Computed values

r²SCAN run on G-phase Ni16Mg6Ge7 finished: volume-specific absorption cross-section σ_abs/V of a small sphere in H₂O (400–700 nm) = 23 μm²/μm³, volume-specific absorption cross-section σ_abs/V of a small sphere in H₂O (700–1350 nm) = 4.6 μm²/μm³
r²SCAN run on Hf2Ni6Pt (C2/m) finished: magnetic moment per atom = 0.00 μ_B/atom
r²SCAN run on Fe2Ca9N8 (C2/m) finished: C44 = 48.0 GPa, C55 = 34.2 GPa, C66 = 47.2 GPa, C15 = 10.5 GPa, C25 = -0.1 GPa, C35 = 16.0 GPa
r²SCAN run on SnGaAg (Cm) finished: C46 = 6.0 GPa
r²SCAN run on W2Bi2O9 (Pbcn) finished: theoretical minimum direct band gap with spin-orbit coupling = 2.80 eV
r2SCAN+rVV10 shifted to the HSE06 gap run on U2BaRb2S7 (I4/mmm) finished: refractive index perpendicular to the c axis at 589 nm = 2.87, n (E ∥ c, λ = 589 nm) = 2.83
r2SCAN with HSE06 band edges run on ilmenite-type CuVO3 (R-3), V vacancy, in the growth that favours it most (remark: further charges may be stable) finished: energy of defect formation with the Fermi level at the gap centre = 3.15 eV
TM run on ScGeNO2 (I212121) finished: orientationally averaged effective hole mass (harmonic average) = 1.319 m₀
r²SCAN run on GaMg2La (Cmcm) finished: C44 = 22.7 GPa, C55 = 55.2 GPa, C66 = 37.8 GPa
r²SCAN run on tetragonal SrZrO3 (I4/mcm) finished: electron DOS effective mass = 1.6 m₀, CB effective density of states at 300 K = 5.1e+19 cm^-3, energy offset of the second conduction band from the first = 0.00 eV, effective mass of a hole (m*h) = 2.6 m₀, density of states effective mass of holes = 8.0 m₀, Nv at 300 K = 5.7e+20 cm^-3
r²SCAN run on (001) TiInCoS3 surface (P21/m), S-terminated, with TiS beneath finished: theoretical surface band gap = 0.55 eV
r²SCAN run on BaAg8As4 (I4/m) finished: atomic volume = 21.2 Å^3/atom